## tetragonal SmCoSi₃ [No. 107]
r2SCAN results
unscreened free-carrier plasma energy ħω_p: 4.05 eV
minimum Drude plasma frequency over polarization directions: 3.40 eV
lowest plasmon excitation energy: 17.41 eV
solar energy absorption of an opaque layer: 43 %
visible light transmittance of a 10 nm film: 18 %
width of the hyperbolic frequency range: 0.00 eV

## cubic ScZrCoRu [No. 216]
r2SCAN results
unscreened free-carrier plasma energy ħω_p: 4.16 eV
lowest plasmon excitation energy: 13.21 eV
solar energy absorption of an opaque layer: 47 %
visible light transmittance of a 10 nm film: 20 %
interband ε2 averaged over 800–2500 nm: 26

## orthorhombic RhCuGe₂ [No. 26]
r2SCAN results
unscreened free-carrier plasma energy ħω_p: 4.42 eV
minimum Drude plasma frequency over polarization directions: 2.67 eV
lowest plasmon excitation energy: 18.36 eV
−ε1/ε2 at 633 nm: 0.00
solar energy absorption of an opaque layer: 40 %
visible light transmittance of a 10 nm film: 20 %

## hexagonal NaMo₃S₃ [No. 176]
r2SCAN results
unscreened free-carrier plasma energy ħω_p: 1.94 eV
minimum Drude plasma frequency over polarization directions: 0.04 eV
lowest plasmon excitation energy: 0.85 eV
threshold photon energy ħω_ib for interband absorption: 1.92 eV
width of the transparent region above the plasmon frequency: 1.08 eV
solar energy absorption of an opaque layer: 63 %

## CrB-type YGe
r2SCAN results
unscreened free-carrier plasma energy ħω_p: 3.86 eV
minimum Drude plasma frequency over polarization directions: 1.99 eV
lowest plasmon excitation energy: 15.13 eV
solar energy absorption of an opaque layer: 52 %
visible light transmittance of a 10 nm film: 31 %
width of the hyperbolic frequency range: 0.46 eV

## hexagonal Mn₄AuAlC₂ [No. 187]
r2SCAN results
unscreened free-carrier plasma energy ħω_p: 1.55 eV
minimum Drude plasma frequency over polarization directions: 1.48 eV
lowest plasmon excitation energy: 12.35 eV
−ε1/ε2 at 633 nm: 0.02
solar energy absorption of an opaque layer: 43 %
visible light transmittance of a 10 nm film: 23 %

## tetragonal Ti₄CoNi [No. 123]
r2SCAN results
unscreened free-carrier plasma energy ħω_p: 4.14 eV
minimum Drude plasma frequency over polarization directions: 3.40 eV
lowest plasmon excitation energy: 16.19 eV
solar energy absorption of an opaque layer: 40 %
visible light transmittance of a 10 nm film: 18 %
width of the hyperbolic frequency range: 0.00 eV

## tetragonal Hf₂Au₃ [No. 129]
r2SCAN results
unscreened free-carrier plasma energy ħω_p: 3.24 eV
minimum Drude plasma frequency over polarization directions: 1.25 eV
lowest plasmon excitation energy: 11.33 eV
solar energy absorption of an opaque layer: 49 %
visible light transmittance of a 10 nm film: 23 %
width of the hyperbolic frequency range: 0.00 eV

## Sr5Mg3 [P4/mmm]
r2SCAN results
unscreened free-carrier plasma energy ħω_p: 3.74 eV
minimum Drude plasma frequency over polarization directions: 3.64 eV
lowest plasmon excitation energy: 8.04 eV
−ε1/ε2 at 633 nm: 1.3
solar energy absorption of an opaque layer: 33 %
visible light transmittance of a 10 nm film: 56 %

## tetragonal Mn₂Fe₅Al [No. 139]
r2SCAN results
unscreened free-carrier plasma energy ħω_p: 2.96 eV
minimum Drude plasma frequency over polarization directions: 2.17 eV
−ε1/ε2 at 633 nm: 0.20
solar energy absorption of an opaque layer: 38 %
visible light transmittance of a 10 nm film: 17 %
interband ε2 averaged over 800–2500 nm: 46

## orthorhombic ZnTe₅ [No. 65]
r2SCAN+rVV10 results
unscreened free-carrier plasma energy ħω_p: 5.06 eV
minimum Drude plasma frequency over polarization directions: 3.09 eV
lowest plasmon excitation energy: 16.68 eV
−ε1/ε2 at 633 nm: 1.3
solar energy absorption of an opaque layer: 26 %
visible light transmittance of a 10 nm film: 27 %

## trigonal Ni₂PtSn₆ [No. 162]
r2SCAN results
unscreened free-carrier plasma energy ħω_p: 5.12 eV
minimum Drude plasma frequency over polarization directions: 4.40 eV
lowest plasmon excitation energy: 14.60 eV
−ε1/ε2 at 633 nm: 0.32
solar energy absorption of an opaque layer: 30 %
visible light transmittance of a 10 nm film: 17 %